Calculated properties

According to DFT (PBE), TbNiAu2Cu8 (P63/mmc) has a conventional cell volume of 342.0 Å³ and a number of formula units Z of 2.
At the OFR2 level, AlYZn2 (Fm-3m) shows a conventional cell volume of 284.1 Å³ and a number of atoms in the cell of 16.
At the MACE-MPA-0 (machine-learned potential) level, Ti2ZrZn (P4mm) shows a cell volume (Z = 1) of 71.69 Å³ and a volume per atom of 17.92 Å³.
According to DFT (PBEsol), Ni2Ge (Pnma) has a volume of the conventional unit cell (12 atoms) of 137.4 Å³.
According to MACE-MPA-0+D3(BJ) (machine-learned potential), La2ScAlO6 (I4/m) has a unit cell volume (Z = 2) of 239.4 Å³.
According to PBE0, KHSe (P2_1/m) (remark: doubtful: it relaxed to a cell whose proportions differ from the given one's by over 8%) has a unit cell volume of 158.6 Å³ and a number of formula units Z of 2.
According to DFT (PBE), TiCr2Mo3N6 (P-31m) has a volume of the unit cell of 113.0 Å³ and a number of formula units Z of 1.
According to PET-OMAD-S (machine-learned potential), Pb3La3TlGa2 (P3) has a unit-cell volume (9 atoms) of 248.5 Å³.